DFT results

compound & symmetry & case & functional & highest power factor normalised by the relaxation time at 300 K [×10¹⁰ W/(m K² s)] & highest power factor normalised by the relaxation time at 600 K [×10¹⁰ W/(m K² s)] & highest power factor normalised by the relaxation time at 900 K [×10¹⁰ W/(m K² s)] \\
\hline
BaF8Sn2Zn & P-1 & holes & HSE06+SOC & 12 & 22 & 29 \\
Ba3P3N7 & P2/c & electrons & HSE06+SOC & 9.6 & 17 & 20 \\